With LDA, we obtain for UB2C (R-3m) a 1/α at 30.4 nm (TDDFT) of 21.0 nm, a 1/α at 58.4 nm (TDDFT) of 9.3 nm, a reflectivity at 30.4 nm (TDDFT) of 2.27 % and a reflectivity at 58.4 nm (TDDFT) of 10.7 %.

With r2SCAN, we obtain for CoU2S5 (C2/c) a 1/α at 30.4 nm (TDDFT) of 28.9 nm, a 1/α at 58.4 nm (TDDFT) of 10.7 nm, a reflectivity at 30.4 nm (TDDFT) of 0.92 %, a reflectivity at 58.4 nm (TDDFT) of 13.9 % and a ratio of the absorption depth at 30.4 nm to that at 58.4 nm of 2.7.

Calculations on tetragonal dimolybdenum boride (I4/mcm) with LDA yield a 1/α at 30.4 nm (TDDFT) of 6.1 nm, a 1/α at 58.4 nm (TDDFT) of 6.0 nm, a reflectivity at 30.4 nm (TDDFT) of 3.91 % and a reflectivity at 58.4 nm (TDDFT) of 40.8 %.